DFT results

AM05 predicts that the Lu-Co-Pb compound LuCoPb (P63/mmc) has a mean density of states in a window of roughly ±0.2 eV centred on E_F of 0.682 states/eV per atom.
r²SCAN+rVV10 predicts that Tl3LaY2S6 (thallium lanthanum yttrium sulfide) (C2/m) has an energy above the convex hull of 10 meV atom⁻¹, a crystal binding energy relative to isolated atoms of 4.93 eV atom⁻¹, a density ρ of 5.80 g/cm³ and a formation energy per atom including spin-orbit coupling of -1.692 eV atom⁻¹.